Simulation summary

Ba4Ag4Si2Te9 (Pbam), neutral missing Si atom, Si-rich; r2SCAN+rVV10; unrelaxed formation energy 3.19 eV
Y4GeBi2Se (P2/m); r2SCAN+rVV10; permittivity at 633 nm (ε1) 6.0; permittivity at 633 nm (ε2) 11
Eu2SBr2 (R-3m); r2SCAN+rVV10 shifted to the HSE06 gap; calculated onset above band gap 0.18 eV; onset of direct absorption at 10 per μm 1.94 eV; direct absorption at 589 nm 34 per μm; efficiency of an ideal solar cell 0.5 μm thick by direct absorption 21.5 %
Ti3Pd/HfO2 gate stack; DFT-r2SCAN (remark: a learned potential made the glass; this method failed a lab check: effective work function on HfO₂); effective work function 3.583 eV
CrGeS3 (R-3); r2SCAN+rVV10; quadrupole coupling size (Ge) 39.6 MHz; highest NQR line (Ge) 6.61 MHz; field gradient Vzz (S) 11.7 ×10²¹ V/m²; field gradient's asymmetry (S) 0.33; quadrupole coupling size (S) 19.7 MHz; highest NQR line (S) 10.0 MHz
Ti2PdAl3 (P63/mmc); DFT-r2SCAN; quadrupole coupling size (Pd) 50.8 MHz; highest NQR line (Pd) 15.2 MHz; field gradient Vzz (Al) -0.84 ×10²¹ V/m²; field gradient's asymmetry (Al) 0.36; quadrupole coupling size (Al) 2.98 MHz; highest NQR line (Al) 0.871 MHz
Sc4RhPd3 (P4/mmm); DFT-r2SCAN; mean Bader charge (Sc) 1.59 e; mean Bader charge (Rh) -1.68 e; mean Bader charge (Pd) -1.56 e
TlNO3-II (P31); DFT-r2SCAN; mean Bader charge (Tl) 0.88 e; mean Bader charge (N) 0.89 e; mean Bader charge (O) -0.59 e